[r²SCAN+D3(BJ)] Ba2ZnBi2 (Ibam): volume of the conventional unit cell (Z = 4) = 744.8 Å³
[SevenNet-l3i5 (machine-learned potential)] Ag₈Pd (P3̄m1): volume of the unit cell = 159.4 Å³, number of formula units Z = 1
[vdW-DF3-opt2] L12 PdCu₃: unit cell volume = 50.28 Å³, number of atoms in the cell = 4
[MACE-MPA-0+D3(BJ) (machine-learned potential)] Bi₄Sb₄S₆Te₅Se (Pm): cell volume = 564.6 Å³, number of formula units Z = 1
[PBE+D3(BJ)] BiSb3S6 (Cm): volume of the unit cell = 483.4 Å³, number of atoms in the cell = 20
[PET-OMAD-S (machine-learned potential)] perovskite-type YRh₃B (Pm3̄m): unit cell volume (5 atoms) = 71.26 Å³
[DFT-r2SCAN] ordered In₀.₂₅Al₀.₇₅Sb (Fmmm): unit cell volume (32 atoms) = 793.0 Å³
[r²SCAN+rVV10] K₂AuBi (Cmcm): unit cell volume = 548.0 Å³, number of atoms in the cell = 16